{"compound": "ZnPbMgS3", "space_group": "Imm2", "method": "MACE-MPA-0+D3(BJ) (machine-learned potential)", "cell volume [Å³]": 238.4, "number of formula units Z": 2}
{"compound": "cubic cadmium sulfide", "space_group": "F-43m", "method": "PET-OMAD-S (machine-learned potential)", "cell volume [Å³]": 198.0, "number of atoms in the cell": 8}
{"compound": "AuPd4Ba2Sb3", "space_group": "P-4m2", "method": "SevenNet-l3i5 (machine-learned potential)", "cell volume (Z = 1) [Å³]": 246.1}
{"compound": "Cu2LuLaO4", "space_group": "C2/m", "method": "GGA-PBE", "cell volume (16 atoms) [Å³]": 263.0}
{"compound": "Sr2Si5N8", "space_group": "Cc", "method": "r2SCAN+rVV10", "cell volume [Å³]": 744.0, "number of atoms in the cell": 60}
{"compound": "Hf2ZrSr3O9", "space_group": "Cmmm", "method": "r²SCAN", "cell volume (30 atoms) [Å³]": 419.8, "volume per atom [Å³]": 13.99}
{"compound": "NbGaSr3O7", "space_group": "I4mm", "method": "GGA-PBEsol", "cell volume [Å³]": 322.1, "number of atoms in the cell": 24}
{"compound": "CuFeSr2O6", "space_group": "R-3", "method": "r²SCAN", "remark": "doubtful", "cell volume (hexagonal axes) [Å³]": 335.9, "number of formula units Z": 3, "volume per atom [Å³]": 11.20}
{"compound": "PtRb2C2", "space_group": "P-3m1", "method": "r²SCAN", "cell volume [Å³]": 131.3, "number of atoms in the cell": 5, "volume per atom [Å³]": 26.27}
{"compound": "MoW4TaAs6", "space_group": "P3m1", "method": "SevenNet-0 (machine-learned potential)", "cell volume [Å³]": 216.9, "number of atoms in the cell": 12}
{"compound": "KLaTe2", "space_group": "R-3m", "method": "optB88-vdW", "cell volume (hexagonal axes) [Å³]": 461.8, "number of formula units Z": 3}
{"compound": "BiMg2Li2As", "space_group": "P-4m2", "method": "GGA-PBEsol", "cell volume (Z = 1) [Å³]": 134.2}
{"compound": "AlSc3N", "space_group": "P63/mmc", "method": "LDA", "cell volume [Å³]": 167.2, "number of formula units Z": 2}
{"compound": "W2Fe3Ni3Li4O16", "space_group": "Cm", "method": "r2SCAN+U", "cell volume (Z = 2) [Å³]": 574.0, "volume per atom [Å³]": 10.25}
{"compound": "VZr6Y17O36", "space_group": "P1", "method": "r²SCAN", "cell volume [Å³]": 856.8, "number of atoms in the cell": 60}
{"compound": "AlTlBeSe4", "space_group": "I-4", "method": "LDA", "cell volume [Å³]": 328.5, "number of atoms in the cell": 14, "volume per atom [Å³]": 23.47}
{"compound": "In4PN2Sb", "space_group": "Pm", "method": "vdW-DF3-opt1", "cell volume [Å³]": 172.3, "number of formula units Z": 1}
{"compound": "1T-titanium ditelluride", "space_group": "P-3m1", "method": "r²SCAN", "cell volume [Å³]": 86.49, "number of atoms in the cell": 3, "volume per atom [Å³]": 28.83}
{"compound": "2H-CuFeO2", "space_group": "P63/mmc", "method": "r²SCAN", "cell volume [Å³]": 90.56, "number of atoms in the cell": 8}
{"compound": "Ga3Ba2Si", "space_group": "P6/mmm", "method": "GGA-PBEsol", "cell volume (12 atoms) [Å³]": 321.0}
{"compound": "copper scandium oxide (CuScO2)", "space_group": "P-6m2", "method": "r²SCAN", "cell volume (Z = 1) [Å³]": 48.89, "volume per atom [Å³]": 12.22}
{"compound": "Au2MgGeS4", "space_group": "Pmn21", "method": "GGA-PBEsol", "cell volume [Å³]": 343.4, "number of atoms in the cell": 16, "volume per atom [Å³]": 21.46}
{"compound": "Ta2Zr2C3", "space_group": "C2/m", "method": "GGA-PBEsol", "cell volume (14 atoms) [Å³]": 185.0, "volume per atom [Å³]": 13.21}
{"compound": "InAu5", "space_group": "P-62m", "method": "AM05", "cell volume [Å³]": 106.2, "number of formula units Z": 1}
{"compound": "BiAl4InSb4", "space_group": "Cm", "method": "PET-MAD-S 1.6+D3(BJ) (machine-learned potential)", "cell volume (20 atoms) [Å³]": 611.6}
{"compound": "Fe3Al4", "space_group": "C2/m", "method": "r²SCAN", "cell volume [Å³]": 565.7, "number of atoms in the cell": 42}
{"compound": "Cu3Au-type Ni3Pt", "method": "revPBE", "cell volume [Å³]": 49.71, "number of atoms in the cell": 4, "volume per atom [Å³]": 12.43}
{"compound": "Ga3Al2N2Sb3", "space_group": "R3m", "method": "SevenNet-l3i5 (machine-learned potential)", "cell volume (hexagonal axes, 30 atoms) [Å³]": 651.0}
{"compound": "Au2AgAl", "space_group": "P4/mmm", "method": "r2SCAN+D3(BJ)", "cell volume (4 atoms) [Å³]": 65.41, "volume per atom [Å³]": 16.35}
{"compound": "HfCuNaSe3", "space_group": "Pnma", "method": "r²SCAN", "cell volume (Z = 4) [Å³]": 531.8, "volume per atom [Å³]": 22.16}
{"compound": "NiCeSi2", "space_group": "Cmcm", "method": "GGA-PBE", "cell volume [Å³]": 271.7, "number of formula units Z": 4}
{"compound": "Ti5S2", "space_group": "C2/c", "method": "r²SCAN", "cell volume (28 atoms) [Å³]": 427.3}